Computed values

Task: estimate the GGA-PBEsol result for PbSrTi2O6 (P4mm).
Answer: unit cell volume (10 atoms) 120.2 Å³

Task: estimate the r²SCAN result for AlGa6InN8 (Cm).
Answer: unit cell volume (32 atoms) 376.9 Å³

Task: estimate the r²SCAN result for Ca2Mg9Y (R-3m).
Answer: unit cell volume (hexagonal axes, Z = 3) 953.6 Å³

Q: What does r²SCAN give for BaMg2O5Sr2 (C2/m)?
A: The unit cell volume (20 atoms) is 297.5 Å³.

Q: What does PET-OMat-S (machine-learned potential) give for PdSbSe (P213)?
A: The unit cell volume is 264.9 Å³ and the number of atoms in the cell is 12.

Task: estimate the GGA-PBEsol result for MgTiAg4 (Cmmm).
Answer: unit cell volume 200.3 Å³ and number of formula units Z 2

Task: estimate the r²SCAN result for C12K3Si2 (P-3m1).
Answer: unit cell volume 252.6 Å³ and number of atoms in the cell 17

Task: estimate the SevenNet-l3i5 (machine-learned potential) result for HfO6Pb2Sn (P4/mmm).
Answer: unit cell volume 141.9 Å³ and number of formula units Z 1

Q: What does r²SCAN give for silver copper sulfide (Pnma)?
A: The unit cell volume is 213.5 Å³, the number of formula units Z is 4 and the volume per atom is 17.79 Å³.

Q: What does GGA-PBEsol give for Ag3Ga5 (Amm2)?
A: The unit cell volume is 270.7 Å³ and the number of atoms in the cell is 16.

Task: estimate the r²SCAN+U result for Cs4NpO5 (I4).
Answer: unit cell volume (Z = 2) 482.0 Å³

Q: What does MACE-MPA-0 (machine-learned potential) give for NaCl-type uranium arsenide?
A: The unit cell volume (8 atoms) is 193.1 Å³.

Task: estimate the HSE result for Hf2RuIr (Fm-3m).
Answer: unit cell volume (16 atoms) 273.2 Å³

Task: estimate the r²SCAN result for GeKRhS3Se (R-3).
Answer: unit cell volume (hexagonal axes) 1109 Å³ and number of formula units Z 6

Q: What does r²SCANh give for RhSb3 (Im-3)?
A: The unit cell volume is 797.1 Å³ and the number of atoms in the cell is 32.

Q: What does rVV10 give for ZrPt2SSe5 (Cm)?
A: The unit cell volume is 412.9 Å³ and the number of formula units Z is 2.